First-principles data

compound; space group; case; theory; remark; mean phonon thermal conductivity κph at 300 K calculated using r2SCAN with a Hubbard U correction [W m⁻¹ K⁻¹]; minimum over directions of the lattice thermal conductivity κl at 300 K from Boltzmann transport using r2SCAN with a Hubbard U correction [W m⁻¹ K⁻¹]; ratio of maximum to minimum directional lattice thermal conductivity at 300 K from the Boltzmann transport equation with r2SCAN+U
Cu5V2O8; P-1, triclinic; temperature: 300; Boltzmann equation in r2SCAN+U; without scattering by spins; 1.26; 0.73; 2.50